Simulation summary

At the r2SCAN level, ZrRhSi (P-62m) shows a net moment per formula unit of 0.00 μB.
At the r2SCAN level, B2 CoGa (Pm-3m) shows a net moment per formula unit of 0.00 μB.